Simulation summary

anatase TiO2, Cl at the O position (Cl(O)), defect formation energy minimized over growth conditions by r2SCAN with HSE06 band edges (remark: further charges may be stable) -> formation energy with Fermi level at valence band top (charge 0) 2.06 eV
CuAlBr4 (P-42c), Mg at the Cu position (Mg(Cu)), chemical potentials set by the host's decomposition products by r2SCAN+rVV10 with HSE06 band edges -> formation energy with Fermi level at valence band top (charge +1) -0.12 eV, formation energy with Fermi level at valence band top (charge -1) 6.11 eV
Ag3BiO3 (I41), F on O's site, site 8b at 0.04 0.28 0.65, in equilibrium with the phases into which the crystal would decompose by r2SCAN with HSE06 band edges (remark: further charges may be stable) -> formation energy with Fermi level at valence band top (charge +1) -0.15 eV, formation energy with Fermi level at valence band top (charge -1) 3.67 eV, formation energy with Fermi level at valence band top (charge -2) 6.36 eV, formation energy with Fermi level at valence band top (charge -3) 9.03 eV
Sm2Ti2O5S2 (I4/mmm), vacant S site (Va(S)), defect formation energy minimized over growth conditions by r2SCAN with HSE06 band edges (remark: further charges may be stable) -> formation energy with Fermi level at valence band top (charge +2) -2.12 eV, formation energy with Fermi level at valence band top (charge +1) -0.17 eV, formation energy with Fermi level at valence band top (charge 0) 1.80 eV
AgScP2S6 (P-31c), Se on S's site, in the growth that favours it most by r2SCAN+rVV10 with HSE06 band edges -> formation energy with Fermi level at valence band top (charge 0) 0.03 eV, formation energy with Fermi level at valence band top (charge -2) 6.00 eV
chalcopyrite CuBSe2, vacant B site (Va(B)), defect formation energy minimized over growth conditions by r2SCAN with HSE06 band edges -> formation energy with Fermi level at valence band top (charge -3) 3.55 eV
InBr3 (R-3), Zn at the In position (Zn(In)), defect formation energy minimized over growth conditions by r2SCAN+rVV10 with HSE06 band edges -> formation energy with Fermi level at valence band top (charge +1) 1.57 eV, formation energy with Fermi level at valence band top (charge 0) 2.26 eV, formation energy with Fermi level at valence band top (charge -1) 3.18 eV
Rb2TbYO4 (P-3m1), Mg at the Tb position (Mg(Tb)), defect formation energy minimized over growth conditions by r2SCAN with HSE06 band edges -> formation energy with Fermi level at valence band top (charge +1) 1.29 eV, formation energy with Fermi level at valence band top (charge 0) 1.79 eV, formation energy with Fermi level at valence band top (charge -1) 3.10 eV